First-principles data

AlIn₆Bi₄TlS₁₈ (space group No. 6) was studied in HSE06+D3, where its unit cell volume (Z = 1) equals 663.0 Å³. HgPbTl₂Br₄ (space group No. 12) was studied in r2SCAN+rVV10, where its unit cell volume (16 atoms) equals 523.7 Å³ and its volume per atom equals 32.73 Å³. CrW₂ (space group No. 139) was studied in SevenNet-0 (machine-learned potential), where its unit cell volume (Z = 2) equals 89.20 Å³. HgZnSSe (space group R3m) was studied in CHGNet 0.3.0 (machine-learned potential), where its unit cell volume (hexagonal axes) equals 298.4 Å³, its number of atoms in the cell equals 12 and its volume per atom equals 24.87 Å³. Within HSEsol, MgHg3S4 (space group P-43m) is found to have a unit cell volume (8 atoms) of 194.6 Å³. Within PET-OMat-S (machine-learned potential), Ba₈Sb₄OH₂ (space group No. 139) is found to have a unit cell volume of 1055 Å³ and a number of formula units Z of 2. Within r2SCAN meta-GGA, W₂Ta₂CN (space group No. 10) is found to have a unit cell volume of 77.91 Å³, a number of atoms in the cell of 6 and a volume per atom of 12.98 Å³. Mn₂RhIr₅Zr₈ (space group No. 8) was studied in r2SCAN meta-GGA (remark: doubtful), where its unit cell volume equals 590.5 Å³, its number of atoms in the cell equals 32 and its volume per atom equals 18.45 Å³.